ScNbH4 (P4/mmm)
functional: DFT (r2SCAN)
Re εr at 633 nm wavelength: 0.63
imaginary part of the dielectric function at 633 nm: 13

Ba4AuGa (P4/mmm, tetragonal)
functional: r²SCAN+rVV10
Re εr at 633 nm wavelength: -3.2
imaginary part of the dielectric function at 633 nm: 9.9

NiAuSn (Pnma, orthorhombic)
functional: DFT (r2SCAN)
Re εr at 633 nm wavelength: -3.5
imaginary part of the dielectric function at 633 nm: 18

Y2RhAs (Amm2)
functional: DFT (r2SCAN)
Re εr at 633 nm wavelength: 6.7
imaginary part of the dielectric function at 633 nm: 16

TaNiAs (Pnma, orthorhombic)
functional: DFT (r2SCAN)
Re εr at 633 nm wavelength: 4.8
imaginary part of the dielectric function at 633 nm: 19

KHPo (Pm, monoclinic)
functional: r²SCAN+rVV10
Re εr at 633 nm wavelength: 1.1
imaginary part of the dielectric function at 633 nm: 0.20

Sc4MgCuGa2 (R-3m, rhombohedral)
functional: DFT (r2SCAN)
Re εr at 633 nm wavelength: 1.3
imaginary part of the dielectric function at 633 nm: 22

Ca2Pd5As2 (P4/mmm, tetragonal)
functional: DFT (r2SCAN)
Re εr at 633 nm wavelength: -3.6
imaginary part of the dielectric function at 633 nm: 16

Sc8Ge3SiTe4 (R-3m)
functional: DFT (r2SCAN)
Re εr at 633 nm wavelength: 4.7
imaginary part of the dielectric function at 633 nm: 14

Ta2NbPt8 (C2/m)
functional: DFT (r2SCAN)
Re εr at 633 nm wavelength: 9.1
imaginary part of the dielectric function at 633 nm: 29

PdCuSb2 (P-3m1)
functional: DFT (r2SCAN)
Re εr at 633 nm wavelength: -21
imaginary part of the dielectric function at 633 nm: 19

La2NiN (Cmcm, orthorhombic)
functional: DFT (r2SCAN)
Re εr at 633 nm wavelength: 2.2
imaginary part of the dielectric function at 633 nm: 15

Hf2IrAu (P4/mmm, tetragonal)
functional: DFT (r2SCAN)
Re εr at 633 nm wavelength: -8.2
imaginary part of the dielectric function at 633 nm: 9.0

MnFePd6 (P4/mmm, tetragonal)
functional: DFT (r2SCAN)
Re εr at 633 nm wavelength: -7.1
imaginary part of the dielectric function at 633 nm: 20

YNiIr2B (P4/mmm, tetragonal)
functional: DFT (r2SCAN)
Re εr at 633 nm wavelength: 6.9
imaginary part of the dielectric function at 633 nm: 25

CaCu8As4 (I4/m)
functional: DFT (r2SCAN)
Re εr at 633 nm wavelength: 8.6
imaginary part of the dielectric function at 633 nm: 16

Sc4AuSbO (Cmcm, orthorhombic)
functional: DFT (r2SCAN)
Re εr at 633 nm wavelength: -2.7
imaginary part of the dielectric function at 633 nm: 13

CoPt2S4 (Imma, orthorhombic)
functional: DFT (r2SCAN)
Re εr at 633 nm wavelength: 4.2
imaginary part of the dielectric function at 633 nm: 22

Zr8Pd3In (P4/mmm, tetragonal)
functional: DFT (r2SCAN)
Re εr at 633 nm wavelength: -3.0
imaginary part of the dielectric function at 633 nm: 27